| crystal | symmetry | experiment | method | remark | result |
|---|---|---|---|---|---|
| BiBrTe on SnS2 | - | - | r²SCAN+rVV10 | - | interlayer adhesion energy 11.8 meV/Å²; vertical distance between the layers 3.60 angstrom; interface dipole (ID) -0.0548 eV |
| Sc2ZnGa9 | P4/mmm, #123 | - | DFT (r2SCAN) | - | ε_2 at 0.5 eV excluding the intraband (Drude) term 139; ε_2 at 0.75 eV excluding the intraband (Drude) term 90; ε_2 at 1 eV excluding the intraband (Drude) term 80; ε_2 at 1.25 eV excluding the intraband (Drude) term 63; ε_2 at 1.5 eV excluding the intraband (Drude) term 59; ε_2 at 2 eV excluding the intraband (Drude) term 34 |
| BiTeF | P63mc, #186 | - | optPBE-vdW | without LO-TO splitting | highest-frequency Γ mode without LO–TO splitting 204 cm⁻¹ |
| Tl2ScSbTe4 | P2/m, #10 | - | r²SCAN+rVV10 | - | electron DOS mass m_de 0.38 m0; N_C (300 K) 5.9e+18 cm⁻³; E_CB2 − E_CB1 0.10 eV; hole effective mass 0.27 m0; hole density-of-states effective mass 0.27 m0; effective density of states in the valence band at 300 K 3.5e+18 cm⁻³ |
| TiVAl6 | P4/mmm, #123 | - | DFT (r2SCAN) | - | wavelength of the dip in R(λ) 450 nm; reflectivity at the dip wavelength 47 % |
| Au4InSnSb2 | I4/mmm, #139 | - | DFT (r2SCAN) | - | density of states at the Fermi energy 0.40 per eV per atom |
| Y2Se3 | Fddd | density = 5.13 g/cm³ | DFT (r2SCAN) | - | calculated density 4.73 g/cm^3; formation energy with respect to competing phases -94 meV atom⁻¹; atomisation energy per atom 5.36 eV/atom |
| CaIrF6 | R-3 | - | DFT (r2SCAN) | - | effective mass of conduction electrons within the a–b plane 18 m0; c-axis electron effective mass 9.6 m0 |
| ZnAl2Te2Se2 | P1, #1 | - | r²SCAN+rVV10 | - | √⟨u²⟩ per Cartesian component for Zn at 0 K 0.050 angstrom; √⟨u²⟩ per Cartesian component for Al at 0 K 0.053 angstrom; √⟨u²⟩ per Cartesian component for Te at 0 K 0.040 angstrom; √⟨u²⟩ per Cartesian component for Se at 0 K 0.044 angstrom |
| Na2TlYBr6 | R3, #146 | - | r²SCAN+rVV10 | - | energy above the convex hull 33 meV atom⁻¹; atomisation energy per atom 3.53 eV/atom; calculated density 4.21 g/cm^3; E_form (SOC) -1.727 eV/atom |
| orthorhombic ErMnO3 | - | - | r²SCAN+U | - | √⟨u²⟩ per Cartesian component for Er at 0 K 0.031 angstrom; √⟨u²⟩ per Cartesian component for Mn at 0 K 0.037 angstrom; √⟨u²⟩ per Cartesian component for O at 0 K 0.054 angstrom |
| CsBePuS3 | P21/m, #11 | - | r²SCAN+rVV10 | - | Pu local moment 4.71 μB |